Simulation summary

- GdNi2Sn2 in P4/nmm: DFT-r2SCAN shortest Ni–Sn distance 2.48 Å, shortest Gd–Ni distance 3.24 Å
- Ga3AlP4 in I-42m: DFT-r2SCAN shortest Ga–P distance 2.36 Å, shortest Al–P distance 2.37 Å
- Y4C2BiS in P-6m2: DFT-r2SCAN shortest Y–C distance 2.49 Å, shortest Y–S distance 2.84 Å, shortest Y–Bi distance 3.34 Å
- Ba3Ni2Sn7 in Cmmm: DFT-r2SCAN shortest Ni–Sn distance 2.59 Å, shortest Ba–Sn distance 3.40 Å
- PdPt2Sn4 in R-3m: DFT-r2SCAN shortest Pt–Sn distance 2.66 Å, shortest Pd–Pt distance 2.74 Å, shortest Pd–Sn distance 2.81 Å
- AgPdS4 in P2/c: DFT-r2SCAN S–S nearest-neighbor distance 2.05 Å, shortest Pd–S distance 2.33 Å, shortest Ag–S distance 2.53 Å
- Cs2TeI4Br2 in I4/mmm: r²SCAN+rVV10 shortest Te–Br distance 2.72 Å, shortest Te–I distance 2.94 Å, shortest Cs–I distance 4.03 Å
- Hf4VFe5 in P4/mmm: DFT-r2SCAN shortest V–Fe distance 2.59 Å, shortest Hf–Fe distance 2.70 Å
- Na4YbSi2Te6 in C2: r²SCAN+rVV10 Si–Si nearest-neighbor distance 2.34 Å, shortest Si–Te distance 2.52 Å, shortest Yb–Te distance 3.14 Å, shortest Na–Te distance 3.16 Å
- NbGaSb in P4/nmm: DFT-r2SCAN Ga–Ga nearest-neighbor distance 2.63 Å, shortest Nb–Ga distance 2.83 Å, shortest Nb–Sb distance 2.84 Å
- TaMnFeAl in F-43m: DFT-r2SCAN shortest Mn–Al distance 2.65 Å, shortest Ta–Fe distance 2.65 Å, shortest Ta–Mn distance 2.65 Å
- Ba2BiAt in R-3m: r²SCAN+rVV10 shortest Ba–Bi distance 3.47 Å, shortest Ba–At distance 3.79 Å